Calculated properties

When Ca3PbS4 in #166 is calculated with HSE, the calculated smallest direct band-gap energy E_g,dir is 2.99 eV, the density is 3.93 g/cm3 and the decomposition energy ΔE_d (compound minus competing phases) is 13 meV per atom.

When AgMnRuBr6 in #149 is calculated with r2SCAN+U+rVV10, the heat of formation is -0.7 eV atom⁻¹.

When NbTa2CN2 in P-6m2 is calculated with PET-OMat-S (machine-learned potential), the lowest zone-center optical phonon frequency (negative if imaginary) is 115.2 cm-1.

As measured, W (Im-3m) has a density of 19.25 g/cm³ (bcc, 293 K, X-ray diffraction) and a cohesive energy of 203 kcal/mol, or 8.8 eV per atom (298 K). When bcc W is calculated with r²SCAN, the density is 19.19 g/cm3, the decomposition energy ΔE_d (compound minus competing phases) is -1 meV per atom, the crystal binding energy relative to isolated atoms is 7.97 eV atom⁻¹ and the Fermi-level density of states is 0.38 per eV per atom.

We ran GGA-PBE on Sc3Mg in #221 and found that its density is 2.74 g/cm3, its decomposition energy ΔE_d (compound minus competing phases) is 62 meV per atom, its crystal binding energy relative to isolated atoms is 3.43 eV atom⁻¹ and its Fermi-level density of states is 1.63 per eV per atom.

When SnSO4 in #62 is calculated with rVV10, the lowest zone-center optical phonon frequency (negative if imaginary) is 21.28 cm-1.

When K2ReH9 in #189 is calculated with r²SCAN, the heat of formation is -0.3 eV atom⁻¹.

We ran r2SCAN+D4 on Cd2O(SO4) in #12 and found that its magnetic moment per atom is 0.0 μB per atom.

When a two-dimensional crystal of ScGe2SbS5 (180°-twisted bilayer, S-on-S stacking) is calculated with r2SCAN+rVV10, the adhesion energy between the two layers is 0.183 J/m².

We ran r²SCAN on LiTa2S4 in #187 and found that its mean atomic volume is 18 Å3/atom.

We ran GGA-PBE on a sheet of GeBiSbS4 (+2% biaxial strain in its plane) (remark: doubtful) and found that its CBM depth below vacuum is 5.3 eV.

We ran r²SCAN on MoMn2Ga2 in #139 and found that its heat of formation is 0.0 eV atom⁻¹.

Experimentally, PbTe (Fm-3m) has a Poisson's ratio of 0.28 (rock salt, ultrasonic sound velocity), a longitudinal speed of sound of 2900 m/s (NaCl type), a transverse speed of sound of 1600 m/s, or 1.6 km/s (NaCl type) and a Debye temperature of 127 K (NaCl type, 298 K, diffraction, X-ray Debye-Waller factors). We ran PET-OMAD-S (machine-learned potential) on rock-salt PbTe in Fm-3m and found that its polycrystalline Poisson's ratio ν (Hill average) is 0.285, its longitudinal wave velocity of the polycrystalline aggregate is 2.816 km/s, its isotropic aggregate V_S is 1.543 km/s and its Debye characteristic temperature from elastic data is 159.1 K.

When Mg2Ni3Ga in #194 is calculated with r²SCAN, the mean atomic volume is 13 Å3/atom.

When GaSb, doped with 10^20.1 cm⁻³ Be, grown at 700 °C with anion share 0.83 is calculated with HSE (33% exact exchange) with PBEsol spin-orbit shift, the acceptor ionisation energy is 0.0107 eV.

We ran GGA-PBEsol on Mg2Ru2Ge in #127 (wavelength: 633, thickness: 10) and found that its minimum ħω_p over polarizations is 2.87 eV, its second-highest principal plasma energy divided by the highest is 0.76, its optical reflectance for 633 nm light is 59 %, its plasmonic FOM (−Re ε/Im ε) at 633 nm is 0.00, its L* value is 76 and its a* is 7.